According to DFT-PBEsol, Sr3Cd2SnGe (C2/c) (remark: doubtful: it relaxed to a cell whose proportions differ from the given one's by over 8%) has a unit cell volume (Z = 4) of 869.4 Å³ and a volume per atom of 31.05 Å³.